Computed values

| Compound | Symmetry | Functional | Unit-cell volume [Å³] | Number of formula units Z | Volume per atom [Å³] |
|---|---|---|---|---|---|
| Rh2 Y1 Zn2 | P4/mbm | GGA-PBEsol | 156.6 | 2 | 15.66 |